r²SCAN + spin-orbit coupling gives ScKFr2I6 [Fm-3m] a spin-splitting energy ΔE (VB) of 0.00 meV, a linear-in-k valence-band spin-splitting parameter of 0.00 eV Å, a conduction-electron spin splitting of 0.00 meV and a conduction-band spin-splitting coefficient α of 0.00 eV Å.